First-principles data

r2SCAN meta-GGA predicts that PdFeY2C (P4/mmm) has a magnetic moment of 0.0 μ_B/atom.
r²SCAN+SOC gives Pd2Co (I4/mmm) a spin magnetization μ₀M of 0.78 T.